Simulation summary

Calculations on Ca2Mg3Ir2 intermetallic in No. 12 with r2SCAN yield a unscreened plasma energy of free electrons of 3.73 eV, a least unscreened plasma energy over polarisations of 3.22 eV, a lowest plasmon of 8.54 eV, a plasmonic quality −ε1/ε2 at 633 nm of 0.47, a sunlight absorbed by an opaque piece of 40 % and a daylight through a 10 nm film of 35 %.

Calculations on the (001) surface of CaFe2(P2O7)2 in P-1 (ending in half a plane of CaFe over O, from the bulk band edges) with r²SCAN+U yield a surface ionization energy of 6.94 eV.

With r²SCAN+D3(BJ), we obtain for Li5YO4 (lithium yttrium oxide) in No. 12 (remark: doubtful: it includes the strain energy of another functional's geometry) an energy of formation of -2.32 eV per atom.

With r2SCAN, we obtain for Ti4CuGaC2 in P-6m2 a nearest neighbours (Ti–C) of 2.10 Å, a nearest neighbours (Ti–Cu) of 2.73 Å and a nearest neighbours (Ti–Ga) of 2.81 Å.

Calculations on NbNi7As2 (niobium nickel arsenide) in No. 139 with r2SCAN yield an electrons per atom (filled shells, As 4p) of 3.9 and a band centre from the Fermi level (filled shells, As 4p) of -5.29 eV.

With a model fitted to full electron-phonon transport (PBEsol, on bands fitted to HSE06's, with spin-orbit coupling), we obtain for K2Ge2O3 in No. 199 (carriers: both) a best power factor with electrons, as a mean over directions, by a model fitted to full matrix elements of 5.7 μW/(cm K²).

Calculations on Ca4PbO5 (calcium lead oxide) in No. 87 with LDA (remark: doubtful: it includes the strain energy of another functional's geometry) yield an energy of formation of -2.86 eV per atom.

Calculations on Cs2Ru(NO)(C2O4)Cl3 in P-1 with r2SCAN yield a mean Bader basin volume (Cs) of 38.2 Å³, a mean Bader basin volume (Ru) of 12.0 Å³, a mean Bader basin volume (C) of 5.2 Å³, a mean Bader basin volume (O) of 16.9 Å³, a mean Bader basin volume (N) of 11.7 Å³ and a mean Bader basin volume (Cl) of 32.3 Å³.